{"formula": "La3Fe2Ga3", "sg": "C2/m", "xc": "DFT-r2SCAN", "average La Bader charge [e]": 1.23, "average Fe Bader charge [e]": -0.50, "average Ga Bader charge [e]": -0.90}
{"formula": "Na2Ag2US4", "sg": "C2/m", "xc": "DFT-r2SCAN", "average Na Bader charge [e]": 0.87, "average Ag Bader charge [e]": 0.30, "average U Bader charge [e]": 2.07, "average S Bader charge [e]": -1.11}
{"formula": "Ba2Sn2Bi", "sg": "Cmmm", "xc": "r²SCAN+rVV10", "average Ba Bader charge [e]": 1.23, "average Sn Bader charge [e]": -0.72, "average Bi Bader charge [e]": -1.01}
{"formula": "Ca5Cd3", "sg": "P4/mmm", "xc": "DFT-r2SCAN", "average Ca Bader charge [e]": 1.19, "average Cd Bader charge [e]": -1.99}